Computed values

We ran r2SCAN+U shifted to the HSE06 gap on monoclinic KUTiO₅ (space group #15) and found that its direct absorption onset at α = 1 μm⁻¹ is 5.13 eV, its calculated absorption onset energy minus bandgap is 1.32 eV, its direct absorption onset at α = 10 μm⁻¹ is 5.34 eV, its α_direct at λ = 589 nm is 0.00 per μm and its ideal solar cell efficiency for a 0.5 μm thick absorber with direct absorption only is 0.0 %.
When trigonal KInSnCl₆ (space group #149) is calculated with r2SCAN+rVV10 shifted to the HSE06 gap, the direct absorption onset at α = 1 μm⁻¹ is 4.03 eV, the calculated absorption onset energy minus bandgap is 0.38 eV, the direct absorption onset at α = 10 μm⁻¹ is 4.83 eV, the α_direct at λ = 589 nm is 0.00 per μm and the ideal solar cell efficiency for a 0.5 μm thick absorber with direct absorption only is 0.0 %.
When triclinic K₂Cu(SeO₄)₂ (space group #2) is calculated with r2SCAN shifted to the HSE06 gap, the direct absorption onset at α = 1 μm⁻¹ is 4.68 eV, the calculated absorption onset energy minus bandgap is 0.58 eV, the direct absorption onset at α = 10 μm⁻¹ is 5.17 eV, the α_direct at λ = 589 nm is 0.00 per μm and the ideal solar cell efficiency for a 0.5 μm thick absorber with direct absorption only is 0.0 %.
When monoclinic Ac₂FeRhO₆ (space group #14) is calculated with r2SCAN+U shifted to the HSE06 gap, the direct absorption onset at α = 1 μm⁻¹ is 2.97 eV, the calculated absorption onset energy minus bandgap is 0.17 eV, the direct absorption onset at α = 10 μm⁻¹ is 3.12 eV, the α_direct at λ = 589 nm is 0.00 per μm and the ideal solar cell efficiency for a 0.5 μm thick absorber with direct absorption only is 4.8 %.
When monoclinic NaCeIn₂Cl₆ (space group #12) is calculated with r2SCAN+U shifted to the HSE06 gap, the direct absorption onset at α = 1 μm⁻¹ is 5.12 eV, the calculated absorption onset energy minus bandgap is 1.12 eV, the direct absorption onset at α = 10 μm⁻¹ is 5.91 eV, the α_direct at λ = 589 nm is 0.00 per μm and the ideal solar cell efficiency for a 0.5 μm thick absorber with direct absorption only is 0.0 %.
When C6H24B2CrN2 (space group C2/c) is calculated with r2SCAN+rVV10 shifted to the HSE06 gap, the direct absorption onset at α = 1 μm⁻¹ is 4.49 eV, the calculated absorption onset energy minus bandgap is 0.02 eV, the direct absorption onset at α = 10 μm⁻¹ is 6.35 eV, the α_direct at λ = 589 nm is 0.00 per μm and the ideal solar cell efficiency for a 0.5 μm thick absorber with direct absorption only is 0.0 %.
When orthorhombic Ba₂GaSbS₅ (space group #62) is calculated with r2SCAN+rVV10 shifted to the HSE06 gap, the direct absorption onset at α = 1 μm⁻¹ is 3.07 eV, the calculated absorption onset energy minus bandgap is 0.02 eV, the direct absorption onset at α = 10 μm⁻¹ is 3.36 eV, the α_direct at λ = 589 nm is 0.00 per μm and the ideal solar cell efficiency for a 0.5 μm thick absorber with direct absorption only is 3.7 %.
We ran r2SCAN+rVV10 shifted to the HSE06 gap on CsLaBeSe3 (space group Cmcm) and found that its direct absorption onset at α = 1 μm⁻¹ is 3.29 eV, its calculated absorption onset energy minus bandgap is 0.21 eV, its direct absorption onset at α = 10 μm⁻¹ is 3.79 eV, its α_direct at λ = 589 nm is 0.00 per μm and its ideal solar cell efficiency for a 0.5 μm thick absorber with direct absorption only is 2.2 %.
When orthorhombic RbSrCl₃ (space group #62) is calculated with r2SCAN+rVV10 shifted to the HSE06 gap, the direct absorption onset at α = 1 μm⁻¹ is 6.83 eV, the calculated absorption onset energy minus bandgap is 0.04 eV, the direct absorption onset at α = 10 μm⁻¹ is 7.60 eV, the α_direct at λ = 589 nm is 0.00 per μm and the ideal solar cell efficiency for a 0.5 μm thick absorber with direct absorption only is 0.0 %.
We ran r2SCAN shifted to the HSE06 gap on monoclinic Cs₂Np₂O₇ (space group #12) and found that its direct absorption onset at α = 1 μm⁻¹ is 3.49 eV, its calculated absorption onset energy minus bandgap is 0.33 eV, its direct absorption onset at α = 10 μm⁻¹ is 4.14 eV, its α_direct at λ = 589 nm is 0.00 per μm and its ideal solar cell efficiency for a 0.5 μm thick absorber with direct absorption only is 1.1 %.
We ran r2SCAN shifted to the HSE06 gap+SOC on tetragonal FrNa₂F₃ (space group #139) and found that its direct absorption onset at α = 1 μm⁻¹ is 7.39 eV, its calculated absorption onset energy minus bandgap is 0.33 eV, its direct absorption onset at α = 10 μm⁻¹ is 8.25 eV, its α_direct at λ = 589 nm is 0.00 per μm and its ideal solar cell efficiency for a 0.5 μm thick absorber with direct absorption only is 0.0 %.
When monoclinic Sn₂VF₈ (space group #12) is calculated with r2SCAN+U+rVV10 shifted to the HSE06 gap, the direct absorption onset at α = 1 μm⁻¹ is 3.02 eV, the calculated absorption onset energy minus bandgap is 0.25 eV, the direct absorption onset at α = 10 μm⁻¹ is 5.13 eV, the α_direct at λ = 589 nm is 0.00 per μm and the ideal solar cell efficiency for a 0.5 μm thick absorber with direct absorption only is 3.7 %.
When La3TiO4Cl5 (space group Pnma) is calculated with r2SCAN shifted to the HSE06 gap, the direct absorption onset at α = 1 μm⁻¹ is 5.27 eV, the calculated absorption onset energy minus bandgap is 0.14 eV, the direct absorption onset at α = 10 μm⁻¹ is 5.40 eV, the α_direct at λ = 589 nm is 0.00 per μm and the ideal solar cell efficiency for a 0.5 μm thick absorber with direct absorption only is 0.0 %.
When triclinic C₁₆H₁₀ClNO₂ (space group #2) is calculated with r2SCAN+rVV10 shifted to the HSE06 gap, the direct absorption onset at α = 1 μm⁻¹ is 3.42 eV, the calculated absorption onset energy minus bandgap is 0.07 eV, the direct absorption onset at α = 10 μm⁻¹ is 3.56 eV, the α_direct at λ = 589 nm is 0.00 per μm and the ideal solar cell efficiency for a 0.5 μm thick absorber with direct absorption only is 1.6 %.
When monoclinic LiTa₃O₈ (space group #15) is calculated with r2SCAN shifted to the HSE06 gap, the direct absorption onset at α = 1 μm⁻¹ is 5.30 eV, the calculated absorption onset energy minus bandgap is 0.32 eV, the direct absorption onset at α = 10 μm⁻¹ is 5.51 eV, the α_direct at λ = 589 nm is 0.00 per μm and the ideal solar cell efficiency for a 0.5 μm thick absorber with direct absorption only is 0.0 %.
We ran r2SCAN shifted to the HSE06 gap on rhombohedral BaCa₆O(PO₄)₄ (space group #166) and found that its direct absorption onset at α = 1 μm⁻¹ is 6.19 eV, its calculated absorption onset energy minus bandgap is 0.13 eV, its direct absorption onset at α = 10 μm⁻¹ is 7.53 eV, its α_direct at λ = 589 nm is 0.00 per μm and its ideal solar cell efficiency for a 0.5 μm thick absorber with direct absorption only is 0.0 %.